## AlU3O6(OH)6 in No. 148
PET-OMat, quasi-harmonic to first order, at constant pressure, on a structure that the potential relaxed and DFT didn't results
molar heat capacity Cp at 300 K using a machine-learning force field: 372 J/(mol K)

## SrGaSnH in No. 156
self-consistent phonons (a learned potential corrected by r2SCAN, on DFT's structure as the potential relaxed it when warm) results
minimum T with no imaginary phonon modes (SCPH + r²SCAN-corrected MLIP): 0.0 K
static frequency of the softest cell-doubling mode at 300 K (SCPH, r2SCAN-corrected potential): 51 cm⁻¹
static ω(Γ) of the lowest optical branch at T = 300 K (SCPH, ML potential corrected to r2SCAN): 99 cm⁻¹
lowest optical ω_static(Γ), if polar (SCPH, 300 K, r2SCAN-corrected MLP): 99 cm⁻¹
SCPH lowest static phonon frequency of the superlattice at 300 K with an interatomic potential corrected to the r2SCAN level: 34 cm⁻¹
vibrational entropy at 300 K from SCPH with an r2SCAN-corrected machine-learning potential: 126.4 J/(mol K)

## CsCl-type LaCd
DFT-PBEsol results
coefficient of linear expansion at 300 K averaged over the three principal axes: 11.06 10⁻⁶/K
mode-averaged Grüneisen parameter at T = 300 K: 1.145
Cp at 300 K: 51.46 J/(mol K)
entropy at 298.15 K: 104.80 J/(mol K)

## lithium peroxide (Li2O2) in No. 189
r2SCAN, harmonic, at constant volume results
harmonic heat capacity CV at 298 K (r2SCAN): 73.2 J/(mol K)
experiment: Li2O2 (P63/mmc): heat capacity 70.6 J/(mol K) (298 K)

## CuInTe2 in I-42d
PET-OMAD-S (machine-learned potential) results
minimum optical phonon frequency ω_min at the Γ point (imaginary modes negative): 46.39 cm⁻¹
coefficient of linear expansion at 300 K averaged over the three principal axes: 7.559 10⁻⁶/K
mode-averaged Grüneisen parameter at T = 300 K: 0.815
Cp at 300 K: 97.24 J/(mol K)
entropy at 298.15 K: 175.88 J/(mol K)
experiment: linear thermal expansion coefficient 7.1 10⁻⁶/K (chalcopyrite, 300 K), standard entropy 180.8 J/(mol K) (298 K, integrated from measured Cp, low-temperature calorimetry)

## LaPt5 in No. 191, element: La
PET-MAD, harmonic (on a structure that the potential relaxed and DFT didn't) results
MLIP ratio of the top to the bottom of the first phonon gap (1 if gapless): 1
zero-point energy from a machine-learned potential: 19.9 meV/atom
MLIP vibrational entropy S_vib at 298 K: 267.6 J/(mol K)
lattice specific heat Cv at 298 K (harmonic phonons, ML potential): 145.8 J/(mol K)
centroid of the La partial VDOS from a machine-learned force field (MLFF): 93 cm⁻¹
rms displacement of La along one axis at 298 K from a machine-learned potential: 0.094 Å

## SrCu4P3 in No. 123
a learned potential, harmonic, at constant volume, on a structure that the potential relaxed and DFT didn't results
lattice specific heat Cv at 298 K (harmonic phonons, ML potential): 184.8 J/(mol K)

## ordered Ga0.5In0.5P in No. 156
DFT-PBEsol results
entropy at 298.15 K: 59.54 J/(mol K)